## Ta2CrSi6 (C222)
PBE results
volume of the unit cell (Z = 2): 248.4 Å³

## LuScGa4S8 (C2/m)
PBEsol results
cell volume (28 atoms): 566.1 Å³

## VCr2 (I4/mmm)
r²SCAN results
cell volume: 71.16 Å³
number of formula units Z: 2
volume per atom: 11.86 Å³

## Ru4Ge3C (R3)
PET-OMat-S (machine-learned potential) results
cell volume (hexagonal axes, Z = 3): 330.9 Å³

## TiTaMn4 (C2/m)
PBE results
cell volume V (24 atoms): 309.8 Å³

## C15 NbCo2
PET-MAD-S 1.6 (machine-learned potential) results
unit cell volume: 296.6 Å³
number of atoms in the cell: 24

## Al3Co (Pm-3m)
EAM (force field) results
unit-cell volume: 57.50 Å³
number of atoms in the cell: 4

## Ba4BiGaSb2O12 (P4/m)
r²SCAN+rVV10 results
unit cell volume (Z = 1): 287.2 Å³

## CaNi5B2 (Immm)
r²SCAN results
unit cell volume: 177.4 Å³
number of formula units Z: 2

## Mg2FePN4 (Fmm2)
PBEsol results
unit-cell volume (32 atoms): 351.0 Å³

## cubic lanthanum aluminate (Pm-3m)
PBE+D3(BJ) results
unit-cell volume (5 atoms): 54.01 Å³

## LaBiCu2O2Te2 (P4mm)
MACE-MPA-0 (machine-learned potential) results
cell volume (Z = 1): 162.4 Å³
volume per atom: 20.29 Å³

## Na4LiBiO5 (C2/m)
r²SCAN results
volume of the conventional unit cell (Z = 2): 284.5 Å³
volume per atom: 12.93 Å³

## LiMnOs3 (C2/m)
r²SCAN results
unit cell volume: 584.0 Å³
number of formula units Z: 8

## Ba2CoNi4Ge4 (C2/m)
r²SCAN results
volume of the conventional unit cell (22 atoms): 425.7 Å³

## ZrW2B2 (I4/mmm)
SevenNet-0 (machine-learned potential) results
unit cell volume: 135.3 Å³
number of formula units Z: 2